non-crystalline Si–Sc–Ta–O–N (25.4 at.% Si, 9.7 at.% Sc, 2.2 at.% Ta, 45.7 at.% O and 16.9 at.% N) by r2SCAN (remark: a learned potential made the glass) -> formation energy E_f -2.531 eV per atom
hexagonal MgZr2N in P63/mmc by r2SCAN -> volume per atom 18 Å3/atom